First-principles data

| Formula | Symmetry | Method | Largest atomic moment [μB] | Magnetisation [T] | Size of the spin polarisation at Fermi level [%] | Lead of parallel spins over the best other order [meV per magnetic atom] |
|---|---|---|---|---|---|---|
| In2 O6 Ru1 | P321, trigonal | r²SCAN | 1.15 | 0.21 | 100 | 29 |